r2SCAN meta-GGA predicts that HoMnB4 [Pbam] has a formation energy of -0.69 eV per atom.
r2SCAN+rVV10 predicts that In(101)/corundum-type Ga2O3(0001) has a spacing of 2.10 Å.
r2SCAN meta-GGA gives a tetragonal Fe-Sn compound Fe8Sn(001) slab [I4/mmm] (3.6 Å thick film) a density of states within about 0.2 eV of the Fermi level of 1.134 states/eV per atom, a spin polarisation near the Fermi level of -60.18 % and a largest spin moment on one atom of 3.057 μB.
r2SCAN meta-GGA predicts that orthorhombic ordered W0.375Mo0.625 [Pmm2] has a shear modulus of 139 GPa, a Young's modulus of 360 GPa, a Poisson ratio of 0.29, a density of 13.6 g/cm³, a hydrostatic bulk modulus of 290 GPa and a universal anisotropy index of 0.13.
r2SCAN meta-GGA predicts that monoclinic sodium thulium yttrium sulfide (Na3TmY2S6) [C2/m] has a volume of 22.4 Å³ per atom.
r2SCAN meta-GGA gives La3Pd8Au [R3m] a mean Bader charge (La) of 1.54 e, a mean Bader charge (Pd) of -0.50 e and a mean Bader charge (Au) of -0.58 e.
r2SCAN meta-GGA predicts that monoclinic ThB12H12 [Cc] has an energy above hull of 16 meV/atom, a cohesive energy of 4.54 eV/atom, a density of 2.52 g/cm³ and a formation energy with spin-orbit coupling of -0.205 eV/atom.
r2SCAN with HSE06 band edges predicts that a Sc-site vacancy (V_Sc) in trigonal yttrium scandium nitride (YSc2N3) [P-3m1] (remark: further charges may be stable) has a transition level above valence band (+3/-3) of 0.24 eV and a transition level below conduction band (+3/-3) of 0.67 eV.
r2SCAN+rVV10 gives Ag(001)/N-terminated tungsten carbide-type TaN(0001) a work of separation of 1.88 J/m², a work of adhesion (at most twice the metal's surface energy) of 1.88 J/m², a contact angle of 63.0 degrees and a spacing of 2.00 Å.
r2SCAN meta-GGA gives YAu [Cmcm] a rms displacement along one axis at 298 K (Y) of 0.093 Å and a rms displacement along one axis at 298 K (Au) of 0.097 Å.
r2SCAN+rVV10 with HSE06 band edges predicts that the Cu(100) [Fm-3m]/NiO(100) [Fm-3m] interface (remark: this method failed a lab check: a barrier's change between two metals on one substrate) has an electron barrier of 2.60 eV and a hole barrier of 2.03 eV.
r2SCAN meta-GGA gives orthorhombic calcium titanium oxide (Ca3Ti2O7) [Cmc21] a mean Bader charge (Ca) of 1.59 e, a mean Bader charge (Ti) of 2.33 e and a mean Bader charge (O) of -1.35 e.
PBEsol with the coupling to phonons predicts that orthorhombic zirconium zinc sulfide (Zr3ZnS) [Cmcm] has a Sommerfeld coefficient γ of 16.28 mJ/(mol K²).
r2SCAN meta-GGA gives tetragonal ordered CoIn0.2Ga0.8 [P4/mmm] a plasma frequency of 3.32 eV, a rms Fermi velocity of 4.44 ×10⁵ m/s, a resistivity times mean free path of 21.4 ×10⁻¹⁶ Ω m², a lowest plasma frequency of 2.96 eV, a highest plasma frequency of 3.49 eV and a resistivity times mean free path along best axis of 19.3 ×10⁻¹⁶ Ω m².
r2SCAN+U shifted to the HSE06 gap gives Na3Y2MnO6 [C2/m] a refractive index at long wavelengths of 1.86, an electronic permittivity of 3.46, a refractive index at 589 nm of 1.91, a birefringence at long wavelengths of 0.148, a birefringence at 589 nm of 0.164 and an onset of direct absorption at 1 per μm of 3.93 eV.
r2SCAN meta-GGA predicts that tetragonal lanthanum platinum copper arsenide (La2Pt4CuAs3) [P-4m2] has an electrons per atom (filled shells, Cu 3d) of 9.7, a band centre from the Fermi level (filled shells, Cu 3d) of -2.75 eV, an electrons per atom (filled shells, As 4s) of 1.6, a band centre from the Fermi level (filled shells, As 4s) of -12.10 eV, an electrons per atom (filled shells, As 4p) of 3.5 and a band centre from the Fermi level (filled shells, As 4p) of -4.57 eV.
r2SCAN meta-GGA gives cubic Pd-Ga compound PdGa [P213] (lattice parameters set to PdAl values) an electron-phonon coupling constant λ of 0.252 and an electrons' mean free path at 300 K of 13.08 nm.
r2SCAN meta-GGA predicts that TiRhAl2 [P4/mmm] has a density of 5.783 g/cm³, a mean distance to the nearest neighbour of 2.627 Å, a lattice constant a of 2.926 Å, a lattice constant c of 6.866 Å and a mean distance from the Rh site to its 12 nearest neighbours of 2.683 Å.
r2SCAN meta-GGA predicts that monoclinic Ca-Mg-Ni compound Ca5MgNi4 [C2/m] has a mean Bader charge (Ca) of 1.04 e, a mean Bader charge (Mg) of 1.32 e and a mean Bader charge (Ni) of -1.63 e.
r2SCAN meta-GGA predicts that hexagonal strontium zinc silicide (SrZnSi) [P63/mmc] has a resistivity rise at 300 K of 0.37 % per K, a resistivity at 77 K of 10 μΩ cm, a resistivity of 8nm wire along best of three axes at 300 K of 110 μΩ cm, a current weighted mean free path at 300 K of 11 nm, a Drude lifetime at 300 K of 22 fs and an electronic thermal conductivity by Wiedemann Franz at 300 K of 9.9 W/(m K).
r2SCAN+rVV10 gives Ba4SiAs4 [P42/nmc] a shear modulus of 20.8 GPa, a Young's modulus of 53.3 GPa, a Poisson ratio of 0.28, a density of 4.92 g/cm³, a hydrostatic bulk modulus of 40.7 GPa and a universal anisotropy index of 0.70.
r2SCAN meta-GGA gives MoCrCoIr [Pmmm] a field gradient Vzz (Cr) of -0.98 ×10²¹ V/m² and a field gradient's asymmetry (Cr) of 0.28.
r2SCAN meta-GGA gives SnP [P4/mmm] a plasma frequency of 5.21 eV, a rms Fermi velocity of 10.0 ×10⁵ m/s, a resistivity times mean free path of 19.5 ×10⁻¹⁶ Ω m², a lowest plasma frequency of 4.09 eV, a highest plasma frequency of 5.69 eV and a resistivity times mean free path along best axis of 15.6 ×10⁻¹⁶ Ω m².
r2SCAN meta-GGA gives tetragonal actinium ruthenium oxide (Ac2RuO5) [I4/m] a volume of 16.2 Å³ per atom.
r2SCAN meta-GGA predicts that cubic Y-Au-In compound Y2AuIn [Fm-3m] has a states at Fermi level with spin-orbit coupling of 0.51 per eV per atom.
r2SCAN+rVV10 predicts that Pm-3n Mo3Ga(110) on Amm2 BaTiO3(010) has a shortest distance across of 1.90 Å and an interface dipole of 0.10 eV.
r2SCAN+rVV10 gives monoclinic potassium strontium tin chloride (KSrSnCl5) [C2/c] a calculated least direct gap with spin-orbit coupling of 3.88 eV.
rVV10 predicts that cubic V-Ir-Ga compound V6IrGa [Pm-3] has a density of states within about 0.2 eV of the Fermi level of 1.020 states/eV per atom.
r2SCAN meta-GGA predicts that orthorhombic silver tantalum oxide (AgTa3O8) [Ibam] has a mean on site force constant (Ag) of 41 N/m, a mean on site force constant (Ta) of 478 N/m and a mean on site force constant (O) of 250 N/m.
r2SCAN+SOC gives mobile electrons in monoclinic barium lanthanum tantalum oxide (Ba2LaTaO6) [C2/m] a highest power factor over relaxation time (with a coefficient of at least 100 microvolt per K, 300 K) of 14 ×10¹⁰ W/(m K² s).
r2SCAN+rVV10 predicts that orthorhombic PoO(TeO3) [Pca21] has a magnetic moment of 0.00 μB per atom.
r2SCAN+rVV10 gives triclinic C32H28F6N8O4Zn [P-1] a shear modulus of 6.2 GPa, a Young's modulus of 16.3 GPa, a Poisson ratio of 0.32, a density of 1.67 g/cm³, a hydrostatic bulk modulus of 13.4 GPa and a universal anisotropy index of 2.7.